{"formula": "ZnY2GeO6", "sg": "R-3", "xc": "PET-OMat-S (machine-learned potential)", "conventional cell volume (hexagonal axes, Z = 3) [Å³]": 349.3}
{"formula": "Cs2YbBrCl3", "sg": "Cmme", "xc": "DFT-HSE06", "conventional cell volume (28 atoms) [Å³]": 1054}
{"formula": "C10HgMn2O10", "sg": "P-1", "xc": "vdW-DF-C09", "conventional cell volume [Å³]": 320.6, "number of atoms in the cell": 23}
{"formula": "K3Au3Sb2", "sg": "R-3m", "xc": "DFT-r2SCAN", "conventional cell volume (hexagonal axes, 24 atoms) [Å³]": 733.7}